Compound & Space group & Method & Result \\
\hline
ZrSe₂ (zirconium selenide) & P6̄m2 & r²SCAN+rVV10 & conventional cell volume 310.6 Å³; number of formula units Z 4 \\
In₂SbGa₆Al₃P₁₂ & C2 & GFN1-xTB (tight binding) & unit cell volume 1096 Å³; number of formula units Z 2; volume per atom 22.83 Å³ \\
V₂CS₂ & P3̄m1 & rVV10 & conventional cell volume (Z = 1) 69.70 Å³; volume per atom 13.94 Å³ \\
ordered NbTe₁.₂₅S₀.₇₅ & Cm & rVV10 & unit cell volume 607.5 Å³; number of atoms in the cell 24 \\
Ti₃Al₃C₅ (titanium aluminum carbide) & P6₃/mmc & r²SCAN+SOC & unit cell volume (22 atoms) 234.0 Å³ \\
Sc₅Co₂ intermetallic & C2/c & r2SCAN meta-GGA & unit cell volume (28 atoms) 549.9 Å³ \\
W2Mo2S3Te5 & Pm & optB88-vdW & unit cell volume 291.9 Å³; number of formula units Z 1 \\
NbSiC₂ & Pm & DFT-LDA & unit-cell volume 236.9 Å³; number of atoms in the cell 20 \\
Ti₂CSb & P6₃/mmc & r²SCAN+SOC & conventional cell volume (Z = 2) 119.4 Å³ \\
L12 TiRh₃ & - & PET-OMAD-S (machine-learned potential) & unit cell volume 54.74 Å³; number of atoms in the cell 4 \\
GeSi₆ & R3m & Tersoff (force field) & unit cell volume (hexagonal axes, 42 atoms) 855.9 Å³; volume per atom 20.38 Å³ \\
BaMg(CO₃)₂ & R3̄m & r2SCAN meta-GGA & unit-cell volume (hexagonal axes) 363.9 Å³; number of formula units Z 3; volume per atom 12.13 Å³ \\
In₆P₂NAs₃ & P31m & GGA-PBE & unit cell volume 309.9 Å³; number of formula units Z 1 \\
Sr₂Ge₃O₈ & C2/m & GGA-PBEsol & cell volume (26 atoms) 329.4 Å³; volume per atom 12.67 Å³ \\
BaCu₂Te₂ (barium copper telluride) & P3̄m1 & BEEF-vdW & volume of the unit cell (5 atoms) 142.7 Å³; volume per atom 28.54 Å³ \\
Sr₅Ta₄O₁₅ (strontium tantalum oxide) & P3̄c1 & r2SCAN meta-GGA & unit-cell volume (Z = 2) 639.8 Å³ \\